Simulation summary

Crystal; Space group; Theory; Remark; Result
Ca₂HfO₄; I4/mmm; BLYP; -; harmonic mean of the directional hole effective masses 1.436 m₀
Nb₂V₂W₃; C2/m; DFT (r2SCAN); -; "imaginary part of the interband dielectric function at 0.5 eV 100; imaginary part of the interband dielectric function at 0.75 eV 62; imaginary part of the interband dielectric function at 1 eV 37; imaginary part of the interband dielectric function at 1.25 eV 29; imaginary part of the interband dielectric function at 1.5 eV 28; imaginary part of the interband dielectric function at 2 eV 24"
a-S-Ge-Sb (35 at.% Ge and 15 at.% Sb, balance S); -; r2SCAN+rVV10; "a learned potential made the glass; this method failed its lab check; its conductivities tend to be low"; "thermal conductivity at 300 K from Allen-Feldman theory 0.200 W m-1 K-1; thermal diffusivity coefficient at 300 K 0.136 mm²/s"
C4H4CoN2O6V2; C2/c; r2SCAN+rVV10; -; "conduction-band effective mass at 27° from [101] 6.1 m₀; electron effective mass along b 7.2 m₀; conduction-band effective mass at 8° from [10−1] 10 m₀"